According to HSEsol, SrMgCo₂Si₂ (strontium magnesium cobalt silicide) in #164 (remark: doubtful) has a cell volume of 107.4 Å³ and a number of formula units Z of 1.
According to PBE+D3(BJ), beta-lead monoxide has a cell volume (Z = 4) of 155.2 Å³ and a volume per atom of 19.40 Å³.
At the r2SCAN+D3 level, hexagonal perovskite Ba₅Nb₄O₁₅ shows a cell volume of 342.0 Å³ and a number of atoms in the cell of 24.
At the PBE+D3(BJ) level, W₂SSe₃ in #156 shows a cell volume of 115.0 Å³ and a number of formula units Z of 1.
At the GGA-PBEsol level, LiCrS2 in P-3m1 (remark: not the ground state) shows a cell volume of 60.86 Å³, a number of formula units Z of 1 and a volume per atom of 15.22 Å³.
At the r²SCAN level, the Y-Ru-Ga compound YRu₂Ga₃ in #63 shows a cell volume (24 atoms) of 414.7 Å³.
At the GGA-PBEsol level, MnNiAgGe (manganese nickel silver germanide) in #216 shows a cell volume of 221.7 Å³ and a number of atoms in the cell of 16.
At the PBE+D3(BJ) level, Al₂SbAs in #99 shows a cell volume of 92.71 Å³ and a number of formula units Z of 1.
According to GGA-PBE, MgZnO₂ (magnesium zinc oxide) in #15 has a cell volume (32 atoms) of 316.0 Å³.
At the GGA-PBEsol level, TiNiS₂ (titanium nickel sulfide) in #44 shows a cell volume (16 atoms) of 228.8 Å³.
At the HISS level, WHfVO₆ (tungsten hafnium vanadium oxide) in #149 (remark: not the ground state) shows a cell volume (Z = 1) of 99.68 Å³.
At the revPBE level, BaAlBO₃F₂ in #190 shows a cell volume (16 atoms) of 211.8 Å³ and a volume per atom of 13.24 Å³.
At the SevenNet-0 (machine-learned potential) level, magnesium germanium nitride (MgGeN₂) in #166 shows a cell volume (hexagonal axes, 12 atoms) of 118.4 Å³ and a volume per atom of 9.870 Å³.
At the MEAM (force field) level, rocksalt titanium monocarbide in #225 shows a cell volume of 86.35 Å³ and a number of atoms in the cell of 8.
According to LDA, Ca3SeTe2 in P-3m1 has a cell volume (Z = 1) of 169.6 Å³ and a volume per atom of 28.27 Å³.
According to r²SCAN, K₂PdPtO₄ (potassium palladium platinum oxide) in #38 has a cell volume (Z = 2) of 303.2 Å³ and a volume per atom of 18.95 Å³.